Computed values

Sr<sub>13</sub>Pd<sub>2</sub> (space group No. 2)
functional: r2SCAN
energy above the ground-state hull: 0.0 meV/atom
cohesion energy: 2.31 eV atom⁻¹
mass density: 3.00 g/cc

SiAs<sub>4</sub>O<sub>12</sub> (space group No. 65)
functional: r2SCAN
bulk modulus B<sub>0</sub>: 200 GPa

SnZn4Se2Te3 (space group R3m)
functional: LDA
electronic DOS in a window of about ±0.2 eV centered on the Fermi energy: 0.162 states/eV per atom

CsKZn2Sb2 (space group P-3m1)
functional: PBEsol
Debye temperature (elastic): 207.6 K

Hg<sub>4</sub>S<sub>2</sub>SeTe (space group No. 121)
functional: Stillinger-Weber (force field)
lowest zone-center optical phonon frequency (negative if imaginary): 65.11 cm-1

MgNiCo<sub>5</sub>O<sub>12</sub> (space group No. 1)
functional: r2SCAN+U+rVV10
bulk modulus B<sub>0</sub>: 100 GPa

Sr<sub>3</sub>Sn<sub>2</sub>VO<sub>9</sub> (space group No. 12)
functional: r2SCAN+U
energy above the ground-state hull: 50 meV/atom
mass density: 6.03 g/cc
ΔE<sub>f</sub> with SOC: -2.655 eV atom⁻¹

KMnBi (space group No. 129)
functional: r2SCAN+rVV10
phonon free energy at 50 K: 19 meV/atom
phonon free energy at 100 K: 12 meV/atom
phonon free energy at 200 K: -16 meV/atom
phonon free energy at 298 K: -56 meV/atom
phonon free energy at 600 K: -223 meV/atom
phonon free energy at 1000 K: -505 meV/atom

Sc3HfRh2 (space group Pmc21)
functional: r2SCAN
partial DOS of Sc 3d states at E<sub>F</sub> per eV and Sc atom: 0.85
partial DOS of Hf 5d states at E<sub>F</sub> per eV and Hf atom: 0.98
partial DOS of Rh 4d states at E<sub>F</sub> per eV and Rh atom: 0.23

TiMnSn<sub>2</sub>O<sub>8</sub> (space group No. 71)
functional: PET-OMat-S (machine-learned potential)
remark: without LO-TO splitting
highest Γ-point phonon frequency: 744 cm-1

amorphous Fe65Ta18Si17
functional: r2SCAN
remark: a learned potential made the glass
ρ: 9.483 g/cc
mean coordination: 12.475
mean bond distance: 2.641 angstrom
formation energy per atom: -0.042 eV atom⁻¹

Cu<sub>2</sub>GeO<sub>3</sub> (space group No. 9)
functional: r2SCAN
elastic modulus c<sub>44</sub>: 32.1 GPa
elastic modulus c<sub>55</sub>: 32.8 GPa
elastic modulus c<sub>66</sub>: 29.4 GPa
elastic modulus c<sub>15</sub>: 7.2 GPa
elastic modulus c<sub>25</sub>: -2.7 GPa
elastic modulus c<sub>35</sub>: -3.2 GPa

Sc2Pd3Au4 (space group C2/m)
functional: PBEsol
volume: 16.4 Å³/atom

C<sub>12</sub>H<sub>14</sub>ClN<sub>5</sub>O<sub>2</sub>S (space group No. 2)
functional: r2SCAN+rVV10
effective hole mass 16° away from the [111] direction: 5.1 m₀
effective hole mass 13° away from the [1−10] direction: 13 m₀
effective hole mass 25° away from the [11−1] direction: 21 m₀

AlIn3S6 (space group Cm)
functional: PBEsol
average high-frequency dielectric constant: 4.812
mean long-wavelength refractive index: 2.194

AuAl<sub>3</sub>P<sub>4</sub> (space group No. 156)
functional: PET-OMat-S (machine-learned potential)
remark: without LO-TO splitting
highest Γ-point phonon frequency: 426 cm-1

AgSnTeO<sub>6</sub> (space group No. 15), at T = 600 K
functional: r2SCAN
size of cubic forces relative to harmonic forces in per cent for classical thermal motion: 20
percentage contribution of four-phonon processes to the scattering of heat-carrying phonons: 14
percentage contribution of tunneling to thermal conductivity: 9

Gd<sub>2</sub>Ti<sub>2</sub>O<sub>7</sub> (space group No. 12)
functional: r2SCAN shifted to the HSE06 gap
refractive index at 589 nm at 10° to the c axis: 1.96
n (E ∥ b, λ = 589 nm): 1.98
refractive index at 589 nm nearly parallel to a*: 1.98
experimental value: Gd2Ti2O7 (Fd-3m): refractive index = 2.34 (film, approximate)

BaCaNi<sub>2</sub>Ru<sub>2</sub>Ge<sub>4</sub> (space group No. 21)
functional: PBEsol
lowest zone-center optical phonon frequency (negative if imaginary): 91.89 cm-1

β-(Al<sub>x</sub>Ga<sub>1−x</sub>)<sub>2</sub>O<sub>3</sub> (x = 0.625)–β-(Al<sub>x</sub>Ga<sub>1−x</sub>)<sub>2</sub>O<sub>3</sub> (x = 0.375) heterointerface, (010) orientation, at the in-plane lattice constant of β-Al<sub>1.25</sub>Ga<sub>0.75</sub>O<sub>3</sub>
functional: a dielectric-dependent hybrid + SOC
remark: this method failed a lab check: barrier for holes
barrier height for holes going from β-Al<sub>1.25</sub>Ga<sub>0.75</sub>O<sub>3</sub> to β-Al<sub>0.75</sub>Ga<sub>1.25</sub>O<sub>3</sub>: -0.071 eV

CrZr4O8 (space group P21212), double counting: following, bands: pbesol, kelvin: 600
functional: PBEsol+DMFT at 600 K
magnetic-ion character at the poorer band edge in DMFT, set to 0 if gapless or if a wide band determines the gap: 0.00 %

CsGdTeSe (space group No. 186)
functional: r2SCAN+rVV10
CBM effective mass: 0.58 m₀

MgBeSn<sub>2</sub>P<sub>2</sub>As<sub>2</sub> (space group No. 1), +3% biaxial (001) strain at constant perpendicular cell length
functional: HSE06
lowest zone-center optical phonon frequency (negative if imaginary): 88.40 cm-1

Mn<sub>2</sub>RuSi (space group No. 25), Ru-99 Moessbauer spectrometry
functional: r2SCAN
Ru Mössbauer isomer shift with respect to ruthenium metal: -0.28 mm/s
quadrupolar coupling constant at the Ru nucleus: 0.41 mm/s
ruthenium electric field gradient (V<sub>zz</sub>): 5.23 ×10²¹ V/m²
EFG asymmetry parameter η at the Ru site: 0.54